Computed values

Crystal & Space group & Method & Remark & Result \\
\hline
NbNi₉Sb₂ & #123 & r²SCAN & - & V/N 12.4 Å³ per atom \\
K₂InSn₂Cl₇ & #44 & r²SCAN+rVV10 & - & average electron effective mass 0.41 m_e \\
Bi₂SnS₄ & #12 & r²SCAN shifted to the HSE06 gap + spin-orbit coupling & - & refractive index extrapolated to infinite wavelength 3.90; optical permittivity ε_opt 15.2; refractive index at 589 nm 3.98; long-wavelength Δn 0.362; Δn at 589 nm 0.580; photon energy at which the direct absorption coefficient reaches 1 μm⁻¹ 0.64 eV \\
LaZrNO2 & Imma & MACE-MPA-0+D3(BJ) (machine-learned potential) & without LO-TO splitting & highest Γ-point phonon frequency 753 1/cm \\